DFT results

| Compound | Case | Method | Remark | Result |
|---|---|---|---|---|
| amorphous germanium-oxygen (33.3 at.% Ge and 66.7 at.% O) | Nb(Ge), ⟨…⟩ over sites | HSE | this method missed its lab check; a learned potential made the glass; only 2 of 6 sites gave a value | vertical charge transition level above the VBM, charge +1 to 0 5.37 eV; E_CBM − ε_vert(+1→0) -0.20 eV |
| amorphous Si3N4 | V on Si's site, mean over sites | HSE | this method missed its lab check in oxides; a learned potential made the glass | vertical charge transition level above the VBM, charge +1 to 0 1.62 eV; E_CBM − ε_vert(+1→0) 2.59 eV; vertical charge transition level above the VBM, charge 0 to -1 3.03 eV; E_CBM − ε_vert(0→-1) 1.18 eV; vertical charge transition level above the VBM, charge -1 to 0 1.29 eV; E_CBM − ε_vert(-1→0) 2.92 eV |